Computed values

compound	space group	method	volume of the conventional unit cell (hexagonal axes, 18 atoms) [Å³]	volume per atom [Å³]
Ta2Ni3Ir	R-3m	DFT (PBEsol)	238.9	13.27